Computed values

DFT-r2SCAN predicts that In2 Pd2 Y1 (No. 11) has a conventional cell volume of 213.1 Å³ and a number of atoms in the cell of 10.
DFT-r2SCAN gives MoSi2-type OsAl2 a conventional cell volume of 82.80 Å³, a number of formula units Z of 2 and a volume per atom of 13.80 Å³.
DFT-r2SCAN gives Nb3 Ti1 (No. 123) a conventional cell volume of 71.06 Å³ and a number of formula units Z of 1.
OFR2 predicts that B4 Cr1 Cu1 Nb4 (No. 83) has a conventional cell volume of 113.1 Å³, a number of formula units Z of 1 and a volume per atom of 11.31 Å³.